Computed values

NaZr2(AsO4)3 (R-3c); r²SCAN; volume of the unit cell (hexagonal axes): 1692 Å³; number of atoms in the cell: 108